Computed values

We ran r2SCAN on Cu2O, doped with 10^18 cm⁻³ Na, grown at 910 °C with anion share 1 and 10^0 bar of hydrogen, annealed at 600 °C (remark: hydrogen from H2 or its compound with the anion, whichever gives it the lower chemical potential) and found that its acceptor level EA is 0.145 eV and its common logarithm of the compensating charge per cubic centimetre is 16.3.